Simulation summary

At the r2SCAN level, the Ca-Pd compound Ca5Pd2 in C2/c shows a mean Ca Bader volume of 19.4 Å3 and a mean Pd Bader volume of 56.7 Å3.